DFT results

We ran PBE on monoclinic CrWF6 (C2/m, No. 12) and found that its magnetisation μ0M in PBE is 0.00 T.